Computed values

DFT (r2SCAN) run on KMg₄Sb₃ [R3̄m, rhombohedral] finished: unit-cell volume (hexagonal axes, Z = 3) = 731.6 Å³
r²SCAN+rVV10 run on Ga₅GeAs₃Te [P1, triclinic] finished: unit-cell volume = 238.8 Å³, number of atoms in the cell = 10
PET-OMAD-S (machine-learned potential) run on W₃HfO₈ [P2/m, monoclinic] finished: unit-cell volume = 136.7 Å³, number of atoms in the cell = 12
r²SCAN+rVV10 run on GaSnNO₄ [Pmn2₁, orthorhombic] finished: unit-cell volume = 867.3 Å³, number of formula units Z = 10, volume per atom = 12.39 Å³
PET-MAD-S 1.6 (machine-learned potential) run on BaCaSi4 [C2221] finished: unit-cell volume = 559.4 Å³, number of formula units Z = 4
HSEsol run on rutile-type NiF₂ finished: unit-cell volume (6 atoms) = 64.80 Å³, volume per atom = 10.80 Å³
MACE-MPA-0 (machine-learned potential) run on La₂Cu₄As₃P [Amm2, orthorhombic] finished: unit-cell volume (20 atoms) = 366.8 Å³, volume per atom = 18.34 Å³
DFT (LDA) run on AgSr2LaSe4 [P2/m] finished: unit-cell volume = 214.1 Å³, number of formula units Z = 1, volume per atom = 26.77 Å³
DFT-PBE run on Cs₂FeBr₆ [Fm3̄m, cubic] finished: unit-cell volume = 1303 Å³, number of atoms in the cell = 36
MACE-MPA-0 (machine-learned potential) run on CdSnO₃ [R32, rhombohedral] finished: unit-cell volume (hexagonal axes) = 401.1 Å³, number of atoms in the cell = 30
GAM run on TaHfMo4 [P-3m1] finished: unit-cell volume (Z = 1) = 101.6 Å³
r²SCAN+rVV10 run on Zr₂AsS₂ [R3̄m, rhombohedral] finished: unit-cell volume (hexagonal axes) = 327.4 Å³, number of atoms in the cell = 15
DFT (r2SCAN) run on IrIn₃ [Cmcm, orthorhombic] finished: unit-cell volume = 334.4 Å³, number of atoms in the cell = 16
rVV10 run on Zr₄S₇Se [Cm, monoclinic] finished: unit-cell volume = 564.0 Å³, number of atoms in the cell = 24
HSEsol+SOC run on LiF [P63/mmc] finished: unit-cell volume (4 atoms) = 36.68 Å³, volume per atom = 9.171 Å³
DFT (r2SCAN) run on TaWV₂C₄ [P3m1, trigonal] finished: unit-cell volume (8 atoms) = 81.01 Å³
r²SCAN+rVV10 run on Mo₂S₃ [P2₁/m, monoclinic] finished: unit-cell volume = 164.7 Å³, number of atoms in the cell = 10
hybrid DFT (HSE06) run on CdZn3Se4 [P-43m] finished: unit-cell volume = 196.2 Å³, number of atoms in the cell = 8
DFT (r2SCAN) run on ThPtH [P2₁/m, monoclinic] finished: unit-cell volume = 104.1 Å³, number of atoms in the cell = 6, volume per atom = 17.35 Å³
DFT (r2SCAN) run on Ca₅Al₂ [Ibam, orthorhombic] finished: unit-cell volume (Z = 4) = 896.0 Å³
DFT-PBEsol run on Mg₈Si₃Ge [Pm3̄m, cubic] finished: unit-cell volume = 253.9 Å³, number of formula units Z = 1
DFT (r2SCAN) run on Cr₂GaGe [P2₁/m, monoclinic] finished: unit-cell volume (8 atoms) = 127.8 Å³, volume per atom = 15.97 Å³
r²SCAN+rVV10 run on defect chalcopyrite ZnGa₂Te₄ finished: unit-cell volume (14 atoms) = 423.1 Å³
DFT-PBEsol run on SrCuSe₂ [Cmcm, orthorhombic] finished: unit-cell volume = 406.3 Å³, number of atoms in the cell = 16, volume per atom = 25.39 Å³